Computed values

* Pd4Sr2GeP3 (space group P-4m2): r²SCAN width of the hyperbolic frequency range 0.00 eV, avg. Im ε_inter for λ from 800 to 2500 nm 31
* MnCeRb2O4 (space group P2/m): r2SCAN+U E_above_hull 57 meV per atom, density ρ 5.38 g/cm^3
* CTAS (TaAl3Ca3Si2O14): r²SCAN (remark: signs depend on the cell's orientation) lattice-mediated part of the Pockels coefficient r11 0.60 pm/V, lattice-mediated part of the Pockels coefficient r41 -0.06 pm/V
* ZnTe (space group P6422), Sb on Te's site: the study of a defect (r2SCAN+rVV10, against HSE06's band edges) defect formation energy E_f (EF at midgap, most favorable chemical potentials) 0.26 eV
* Ga5Ni3Ho2(132) slab (space group Cmc21): the study of adsorption in BEEF-vdW (on RPBE's structures) Bayesian error estimate σ for the adsorption energy of hydrogen (BEEF-vdW) 0.09 eV, BEEF-vdW ensemble spread in ΔE_ads(CO) 0.11 eV, BEEF-vdW ensemble uncertainty in the adsorption energy difference between H and CO 0.09 eV
* OsBaF6(11-20) slab (space group R-3), 11.2 Å thick: HISS magnetic moment per atom 0.25 μB/atom
* GaRh2Y6 (space group Immm): r²SCAN C_abs/V of a small sphere in water (400–700 nm) 18 μm²/μm³, C_abs/V of a small sphere in water (700–1350 nm) 5.1 μm²/μm³
* V2TlRbO6 (space group C2/c): r²SCAN mean Bader charge on rubidium atoms 0.89 e, mean Bader charge on thallium atoms 0.86 e, mean Bader charge on vanadium atoms 2.25 e, mean Bader charge on oxygen atoms -1.04 e
* AuPd4La2Sb3 (space group P-4m2): r²SCAN R(450 nm) 40 %, R(550 nm) 47 %, R(633 nm) 46 %, R(650 nm) 46 %
* Al3Ta (space group Pmmn): r²SCAN computed energy band gap 0.00 eV; vs experimental value: Al3Ta (I4/mmm): band gap 0 eV (metallic, no gap)
* Rh2LaO6 (space group P-31m): r²SCAN compression modulus 148 GPa
* rutile MgF2 (space group P42/mnm), Li on Mg's site, in the growth that favours it most: r2SCAN with HSE06 band edges (remark: further charges may be stable) formation energy E_f of the defect with charge 0 for a Fermi level at the top of the valence band 0.96 eV, formation energy E_f of the defect with charge -1 for a Fermi level at the top of the valence band 3.85 eV
* PdCaGe2 (space group Cmcm): r²SCAN volume 20.2 Å³/atom
* CoZn7Cd16Mg8Se32 (space group I-4): r2SCAN+rVV10 (remark: the magnetic order is undecided) magnetic moment per atom 0.05 μB/atom
* NbPd2 (space group I4/mmm), (110) surface, 7.1 Å film: SCAN+rVV10 density of electronic states g(E) within roughly 0.2 eV on either side of the Fermi level 0.691 states/eV per atom
* ordered GeS0.25Se0.75 (space group Pm): rev-vdW-DF2 average electron effective mass 0.25 m0
* IrCa3 (space group Cmcm), 193Ir Mössbauer parameters: r2SCAN+rVV10 isomeric shift of iridium referred to Ir metal 2.21 mm/s
* FeNiGe (space group P63/mmc): r2SCAN with spin–orbit coupling local orbital moment on Ni for spin quantisation along the c axis 0.006 μ_B, Ni orbital magnetic moment (spin quantization axis along a) 0.003 μ_B
* Pu2NiKS4 (space group Cmcm): r²SCAN abs(CQ) for Ni 20.0 MHz, maximum nickel nuclear quadrupole resonance (NQR) frequency 11.1 MHz
* ScBiO3 (space group R3c): HSE06 with spin-orbit coupling fraction of the CBM spin texture along a single axis (HSE06) 84 %, spin splitting at the bottom of the conduction band with the HSE06 hybrid functional 181 meV, HSE06+SOC band gap 4.03 eV, valence-band-edge spin splitting calculated with HSE06 19 meV, CBM k-linear spin-splitting strength (HSE06+SOC) 0.92 eV Å, HSE06-calculated overall uniaxial share of spin polarisation at the conduction band edge 84 %
* LaSc2Zn6 (space group P6/mmm): r²SCAN formation energy -0.34 eV atom⁻¹
* Fe2MnAl (space group P4/mmm): r²SCAN magnetic moment per atom 2.01 μB/atom; vs experimental value: Fe2MnAl (L2_1, Fm-3m): saturation moment per atom 0.395 μB
* V7S8 (space group P-1): r²SCAN transport spin polarization 50 %
* 36H-SiC: r2SCAN shifted to the HSE06 gap photon energy hν at the 1 per micron onset of direct absorption 4.57 eV, computed absorption edge offset above Eg 1.85 eV, photon energy hν at the 10 per micron onset of direct absorption 5.51 eV, 589 nm absorption coefficient due to k-conserving transitions 0.00 per μm, ideal solar conversion efficiency of a 0.5 micron thick PV cell without phonon-assisted absorption 0.0 %